Formula & Space group & Method & Full-matrix-element electron mobility [cm²/Vs] \\
\hline
Al$_2$ZnGeN$_4$ & I-42m & full matrix elements in PBEsol, on HSE06's bands & 910 \\